DFT results

r²SCAN gives ZnPd2Mg in P4/mmm a plasma frequency of 6.21 eV, a rms Fermi velocity of 9.99 ×10⁵ m/s, a resistivity times mean free path of 13.5 ×10⁻¹⁶ Ω m², a lowest plasma frequency of 5.39 eV, a highest plasma frequency of 7.58 eV and a resistivity times mean free path along best axis of 9.18 ×10⁻¹⁶ Ω m². r²SCAN gives ZnCu2Sr in Pmmn an absorption of a small sphere in water (400 to 700 nm) of 34 μm²/μm³ and an absorption of a small sphere in water (700 to 1350 nm) of 3.1 μm²/μm³. r²SCAN predicts that SrMnOS in Cmc21 has a log moment slope with log volume of 0.18 and a hydrostatic bulk modulus of 64.3 GPa. r²SCAN+rVV10 predicts that amorphous Se0.43Te0.31Ge0.26 (remark: a learned potential made the glass) has a density of 4.660 g/cm³, a Young's modulus of 16.728 GPa, a mean coordination of 2.537, a mean bond length of 2.490 Å and a formation energy of -0.093 eV/atom. r²SCAN+rVV10 gives the ThGe(100)/ScSe(100) interface a work of separation of 1.00 J/m², a shortest distance across of 2.73 Å and a contact potential of 0.79 eV. r²SCAN+rVV10 with HSE06 band edges gives HgCdTe2(001) [zincblende (100)] on a Bi2OS2(001) substrate a valence offset (film less substrate) of 0.717 eV and a conduction offset (film less substrate) of 0.210 eV. HSE06 predicts that In substituting for Nb in δ′-NbN in P63/mmc (1 in 18) has a density of states within about 0.4 eV of the Fermi level of 0.207 states/eV per atom. r²SCAN gives Pd3Co2 in R-3m a site moments (Co) of 2.11 μB. PBEsol gives Al3Mn in I4/mmm a largest spin polarisation along any direction of a current that phonons alone scatter of 0.00 %, a size of the mean spin polarisation of a current that phonons alone scatter of 0.00 % and a phonon-limited resistivity at 300 K along the best direction of 27.40 μΩ cm. r²SCAN shifted to the HSE06 gap predicts that Na2Lu3Te4O12I3 in P2/c has a refractive index at 589 nm (at 20° from a) of 2.26, a refractive index at 589 nm (at 20° from c) of 2.29 and a refractive index at 589 nm (along b) of 2.29. r²SCAN with spin–orbit coupling gives hole carriers in LuSF in R-3m a Seebeck coefficient at 300 K (doping 1e+18 per cm³) of 469 μV/K, a Seebeck coefficient at 300 K (doping 1e+19 per cm³) of 279 μV/K, a Seebeck coefficient at 300 K (doping 1e+20 per cm³) of 137 μV/K and a Seebeck coefficient at 300 K (doping 1e+21 per cm³) of 47 μV/K. HSE06 predicts that the (11-20) surface of Zr2PbC in P63/mmc (8.4 Å film) has a density of states within about 0.2 eV of the Fermi level of 0.396 states/eV per atom. HSE06+D3 predicts that SiH8 in I-4m2 (pressure: 2 GPa) has a calculated smallest direct gap of 8.320 eV and a hole mass (harmonic mean over directions) of 1.889 m_e. r²SCAN+rVV10 predicts that CaAs2O6 in P-31m has a formation energy of -2.0 eV per atom. r²SCAN predicts that In2Rh4SrGe4 in I-42m has a quadrupole coupling size (Ge) of 90.0 MHz and a highest NQR line (Ge) of 15.0 MHz. rVV10 gives a sheet of Ni5SiSe2 in I4/mmm (1 layer) a cleavage energy of 0.6 J/m². HSE06 gives Ba2NpSnS6 in P21/c a calculated band gap of 1.9 eV. r²SCAN gives a (001)-oriented surface of AuLa2 in Pnma (14.1-Å-thick slab) a work function of 2.5 eV. r²SCAN+rVV10 predicts that Mg(AsF6)2 (magnesium hexafluoroarsenate) in P-1 has a volume of 12 Å³ per atom. r²SCAN predicts that AlSiCN in P3m1 has a static dielectric constant of 9. r²SCAN predicts that Ta6CrMn5 in Cmmm has a spin polarisation at Fermi level of -43 %. rVV10 gives gamma-gallium selenide (+2% axial strain in the [1-100] direction) a lowest optical phonon at the zone centre (negative if imaginary) of 54.00 cm⁻¹. r²SCAN predicts that 10H-silicon carbide in P3m1 has a largest Pockels coefficient of 0.29 pm/V, a largest n3r of 4.89 pm/V and a largest n3r over the permittivity along the field of 0.50 pm/V. r²SCAN gives LiTi6As2 in P-62m a volume of 16 Å³ per atom. r²SCAN+rVV10 shifted to the HSE06 gap predicts that KTl3In2Cl6 in C2/m has an onset of direct absorption at 1 per μm of 2.88 eV, a calculated onset above band gap of 0.03 eV, an onset of direct absorption at 10 per μm of 3.50 eV, a direct absorption at 589 nm of 0.00 per μm and an efficiency of an ideal solar cell 0.5 μm thick by direct absorption of 5.9 %. r²SCAN predicts that a (111)-oriented surface of Cr2Hf in Fd-3m (terminated by half a plane of Cr over Hf) has a work function of 3.3 eV. LDA gives AlInCu2Se4 in I-4 (+1.5% equibiaxial strain in (001)) a lowest optical phonon at the zone centre (negative if imaginary) of 60.29 cm⁻¹. r²SCAN predicts that V6CrFe2 in P-3m1 has a field gradient Vzz (Cr) of -0.38 ×10²¹ V/m², a field gradient's asymmetry (Cr) of 0.00, a quadrupole coupling size (Cr) of 1.37 MHz, a highest NQR line (Cr) of 0.684 MHz, a field gradient Vzz (Fe) of 0.12 ×10²¹ V/m² and a field gradient's asymmetry (Fe) of 0.00. r²SCAN predicts that Mn4MoTi in F-43m has an elastic constant (C11) of 209 GPa, an elastic constant (C12) of 48.4 GPa and an elastic constant (C44) of 84.0 GPa. HSE06 predicts that Mg2InNbO6 in R3 has a formation energy of -2.5 eV per atom. r²SCAN gives AgPd3Sb in P2_1/m a nearest neighbours (Pd–Sb) of 2.69 Å and a nearest neighbours (Ag–Ag) of 2.74 Å. r²SCAN gives neutral interstitial H in GaPdO2 in P6_3/mmc (periodic cell with 32 atoms) a density of states within about 0.4 eV of the Fermi level of 0.152 states/eV per atom.